Compound; Symmetry; Theory; Result
Zr3O2; Cmc2_1; r2SCAN meta-GGA; "cell volume V 589.6 Å³; number of formula units Z 8; volume per atom 14.74 Å³"
CsGaH4; F-43m; GAM; cell volume V (24 atoms) 524.6 Å³
HfMoNb; I4mm; r2SCAN meta-GGA; "cell volume V (6 atoms) 109.8 Å³; volume per atom 18.30 Å³"
Ta2Ni2AlIn; P-4m2; SevenNet-l3i5 (machine-learned potential); "cell volume V 100.9 Å³; number of formula units Z 1; volume per atom 16.82 Å³"